Computed values

Cu2ZnSnSe4 (I-42m) / HSEsol / conventional cell volume 361.4 Å³ / number of atoms in the cell 16 / volume per atom 22.59 Å³
PbSe₂ (Pnnm) / PET-OMat-S (machine-learned potential) / unit cell volume (6 atoms) 197.2 Å³
PbSb2O6-type SrSb₂O₆ (P3̄1m) / r²SCAN / unit-cell volume (9 atoms) 130.9 Å³ / volume per atom 14.54 Å³
Y₂C electride / r²SCAN+rVV10 / volume of the conventional unit cell (hexagonal axes, 9 atoms) 206.5 Å³
Mg₃ZnTe₄ (Cmmm) / GGA-PBEsol / cell volume V 404.7 Å³ / number of formula units Z 2
K4OI2 (I4/mmm) / GGA-PBE / unit cell volume 501.9 Å³ / number of formula units Z 2
GeO₂ (I4̄) / HSE06 / conventional cell volume (Z = 8) 422.2 Å³
ScNiSi (Pnma) / r²SCAN / cell volume V 176.6 Å³ / number of formula units Z 4 / volume per atom 14.72 Å³
Hf₃Zr₃Fe₈In₂ (Cm) / PET-OMat-S (machine-learned potential) / volume of the unit cell 491.8 Å³ / number of formula units Z 2
ZnHgTe₂ (Cm) / MACE-MPA-0 (machine-learned potential) / cell volume V 795.6 Å³ / number of formula units Z 6
Na3AsS3 (R3c) / GGA-PBE / unit cell volume (hexagonal axes, Z = 6) 1003 Å³
ZnTe (P6₄22) / r²SCAN / cell volume V 155.3 Å³ / number of formula units Z 3
Mn3SnC (Pm-3m) / r²SCAN (remark: doubtful) / unit-cell volume 70.89 Å³ / number of formula units Z 1 / volume per atom 14.18 Å³
IrSi3 (P63mc) / LAK / cell volume V 125.0 Å³ / number of formula units Z 2
Fe5Pt2Ni4Ag (Pmm2) / MACE-MPA-0 (machine-learned potential) / cell volume V (Z = 1) 154.3 Å³
Y₃Ge₄ (Cmcm) / r²SCAN / cell volume V (28 atoms) 620.5 Å³